* CaRh2GaGe (space group #107): r²SCAN maximum ρλ over the transport axes 17.5 ×10⁻¹⁶ Ω m²
* Na5P3O10 (space group #15): r²SCAN modulus of rigidity 24.2 GPa, Young's modulus 61.3 GPa, Poisson coefficient 0.26, D_calc 2.64 g/cm3, B 41.8 GPa, universal anisotropy index A^U 0.82 [lab value: Na5P3O10 (phase not stated): density = 2.55 g/cm³]
* Sc4PTe2S (space group #10): r²SCAN P-site Vzz 0.19 ×10²¹ V/m², (Vxx − Vyy)/Vzz at the P site 0.18, S-site Vzz -0.88 ×10²¹ V/m², (Vxx − Vyy)/Vzz at the S site 0.67, S quadrupolar coupling magnitude 1.48 MHz, S NQR frequency ν_NQR (highest line) 0.795 MHz
* Tl2Nb6VCl18 (space group #148): r²SCAN+U modulus of rigidity 19.2 GPa, Young's modulus 48.2 GPa, Poisson coefficient 0.25, D_calc 4.44 g/cm3, B 32.3 GPa, universal anisotropy index A^U 0.38